When La3TiBi5 (P63/mcm) is calculated with r2SCAN+rVV10, the resistivity times mean free path along worst axis is 62.0 ×10⁻¹⁶ Ω m².
We ran r2SCAN meta-GGA on intermetallic Ta₆Mo (I4/mmm, tetragonal) and found that its resistivity times mean free path along worst axis is 8.76 ×10⁻¹⁶ Ω m².
We ran r2SCAN meta-GGA on intermetallic Mg₇Ag₂Ga (P3m1, trigonal) and found that its resistivity times mean free path along worst axis is 19.8 ×10⁻¹⁶ Ω m².
We ran r2SCAN meta-GGA on lanthanum cobalt antimonide (La₄CoSb) (P2₁/m, monoclinic) and found that its resistivity times mean free path along worst axis is 73.1 ×10⁻¹⁶ Ω m².
When intermetallic Ba₄Ag₂Zn (I4/mmm, tetragonal) is calculated with r2SCAN meta-GGA, the resistivity times mean free path along worst axis is 16.9 ×10⁻¹⁶ Ω m².
We ran r2SCAN+rVV10 on Y8Sb3Te4S (R-3m) and found that its resistivity times mean free path along worst axis is 32.7 ×10⁻¹⁶ Ω m².
When intermetallic SrPdGa (P2₁/c, monoclinic) is calculated with r2SCAN meta-GGA, the resistivity times mean free path along worst axis is 42.5 ×10⁻¹⁶ Ω m².
We ran r2SCAN+rVV10 on La₄PdPTe₂ (P2/m, monoclinic) and found that its resistivity times mean free path along worst axis is 59.7 ×10⁻¹⁶ Ω m².
When NiAu3 (I4/mmm) is calculated with r2SCAN meta-GGA, the resistivity times mean free path along worst axis is 11.8 ×10⁻¹⁶ Ω m².
When Fe8Ni (I4/mmm) is calculated with r2SCAN meta-GGA, the resistivity times mean free path along worst axis is 11.6 ×10⁻¹⁶ Ω m² and the spin polarisation of current is 62 %.
When ZrRh2Pt (P4/mmm) is calculated with r2SCAN meta-GGA, the resistivity times mean free path along worst axis is 9.45 ×10⁻¹⁶ Ω m².
We ran r2SCAN+U on Cu3GeO4 (I-42m) and found that its resistivity times mean free path along worst axis is 202 ×10⁻¹⁶ Ω m² and its spin polarisation of current is -100 %.
When intermetallic Zr₂MoAl₃ (R3̄m, rhombohedral) is calculated with r2SCAN meta-GGA, the resistivity times mean free path along worst axis is 20.1 ×10⁻¹⁶ Ω m² and the spin polarisation of current is 1 %.
We ran r2SCAN meta-GGA on intermetallic Ag₂Au (Immm, orthorhombic) and found that its resistivity times mean free path along worst axis is 10.6 ×10⁻¹⁶ Ω m².
When hafnium osmium hydride (Hf₂OsH₂) (I4/mmm, tetragonal) is calculated with r2SCAN meta-GGA, the resistivity times mean free path along worst axis is 38.1 ×10⁻¹⁶ Ω m².
We ran r2SCAN meta-GGA on intermetallic La₂Pt₅Zn₃ (Ibam, orthorhombic) and found that its resistivity times mean free path along worst axis is 44.3 ×10⁻¹⁶ Ω m².
When intermetallic NbRh (Pmma, orthorhombic) is calculated with r2SCAN meta-GGA, the resistivity times mean free path along worst axis is 12.4 ×10⁻¹⁶ Ω m².
When intermetallic ScNi₄Al₃ (R3̄m, rhombohedral) is calculated with r2SCAN meta-GGA, the resistivity times mean free path along worst axis is 11.8 ×10⁻¹⁶ Ω m².
When intermetallic Ni₇Sn₈ (P2/m, monoclinic) is calculated with r2SCAN meta-GGA, the resistivity times mean free path along worst axis is 38.9 ×10⁻¹⁶ Ω m².
We ran r2SCAN meta-GGA on Sc₅AsSe₅ (C2/m, monoclinic) and found that its resistivity times mean free path along worst axis is 29.9 ×10⁻¹⁶ Ω m².
We ran r2SCAN meta-GGA on Y2Ir9B6 (P6/mmm) and found that its resistivity times mean free path along worst axis is 21.2 ×10⁻¹⁶ Ω m².
We ran r2SCAN meta-GGA on intermetallic NiPt (Cmcm, orthorhombic) and found that its resistivity times mean free path along worst axis is 10.9 ×10⁻¹⁶ Ω m² and its spin polarisation of current is 38 %.
We ran r2SCAN meta-GGA on yttrium cobalt boride (YCo₃B₂) (P6/mmm, hexagonal) and found that its resistivity times mean free path along worst axis is 42.2 ×10⁻¹⁶ Ω m².
When MoIr3 (P63/mmc) is calculated with r2SCAN meta-GGA, the resistivity times mean free path along worst axis is 9.55 ×10⁻¹⁶ Ω m².
We ran r2SCAN meta-GGA on intermetallic Zr₃FeZn₂ (Cmmm, orthorhombic) and found that its resistivity times mean free path along worst axis is 32.4 ×10⁻¹⁶ Ω m² and its spin polarisation of current is 38 %.
We ran r2SCAN+U on strontium yttrium nickel oxide (SrYNiO₄) (I4mm, tetragonal) and found that its resistivity times mean free path along worst axis is 260 ×10⁻¹⁶ Ω m² and its spin polarisation of current is 100 %.
We ran r2SCAN meta-GGA on intermetallic MgHf₅Co₆ (Immm, orthorhombic) and found that its resistivity times mean free path along worst axis is 29.4 ×10⁻¹⁶ Ω m² and its spin polarisation of current is 71 %.
When thulium nickel carbide (TmNiC₂) (Amm2, orthorhombic) is calculated with r2SCAN meta-GGA, the resistivity times mean free path along worst axis is 65.3 ×10⁻¹⁶ Ω m².
We ran r2SCAN meta-GGA on BaCm(PO₄)₂ (C2/c, monoclinic) and found that its resistivity times mean free path along worst axis is 181 ×10⁻¹⁶ Ω m² and its spin polarisation of current is 100 %.
When Zr2Mo3Co (P63/mmc) is calculated with r2SCAN meta-GGA, the resistivity times mean free path along worst axis is 23.0 ×10⁻¹⁶ Ω m².
We ran r2SCAN meta-GGA on Hf4Zr3N8 (C2/m) and found that its resistivity times mean free path along worst axis is 13.8 ×10⁻¹⁶ Ω m².
When hafnium titanium vanadium germanide (HfTiV₂Ge₂) (I4mm, tetragonal) is calculated with r2SCAN meta-GGA, the resistivity times mean free path along worst axis is 40.9 ×10⁻¹⁶ Ω m².